Ba₂CuNiN₂ (Pmmm) by r²SCAN => cell volume 113.9 Å³, number of atoms in the cell 6